Calculated properties

Q: What does HSE06 give for KNa$_{11}$Rh$_6$F$_{36}$ [P321]?
A: The unit-cell volume (Z = 1) is 739.8 Å³.

Q: What does vdW-DF2 give for zinc-blende GaP [F-43m]?
A: The volume of the unit cell (Z = 4) is 181.5 Å³.

Task: estimate the r2SCAN result for YMn2Ge2 [I4/mmm].
Answer: unit cell volume (10 atoms) 181.4 Å³

Q: What does PBE give for PaCo$_3$B$_2$ [P6/mmm]?
A: The volume of the conventional unit cell is 65.82 Å³, the number of formula units Z is 1 and the volume per atom is 10.97 Å³.